Simulation summary

## PdCrSnO6 (space group P4_2nm)
r²SCAN results
basal-plane hole effective mass: 8.4 mₑ
hole effective mass along [001]: 22 mₑ

## Cu2CdSnTe3S (space group Cm)
r²SCAN+rVV10 results
effective hole mass along a direction tilted 14° from the normal to the b–c plane: 0.24 mₑ
mh* (14° from c): 0.83 mₑ
effective hole mass parallel to b: 2.0 mₑ

## Ba3MoN4 (space group Pbca)
r²SCAN results
hole effective mass along [001]: 6.7 mₑ
a-axis hole effective mass: 12 mₑ
effective hole mass parallel to b: 15 mₑ

## CsInSn2F8 (space group P-1)
r²SCAN results
hole effective mass mh* at 24° from [010]: 1.8 mₑ
hole effective mass mh* at 9° to the [11−1] axis: 3.6 mₑ
hole effective mass mh* at 17° to the [101] axis: 6.5 mₑ

## Sr2PbF8 (space group Cm)
r²SCAN results
effective hole mass along a direction tilted 11° from the normal to the b–c plane: 11 mₑ
effective hole mass parallel to b: 12 mₑ
mh* (11° from c): 34 mₑ

## AgSnVO5 (space group C2/c)
r²SCAN results
effective hole mass parallel to b: 3.9 mₑ
hole band mass in a direction inclined at 8° to [100]: 6.4 mₑ
hole mass 8° off the ab-plane normal: 21 mₑ

## Ba2SeO5 (space group I4mm)
r²SCAN results
basal-plane hole effective mass: 4.3 mₑ
hole effective mass along [001]: 25 mₑ

## BaCrV2O8 (space group P-3m1)
r²SCAN+U results
basal-plane hole effective mass: 3.5 mₑ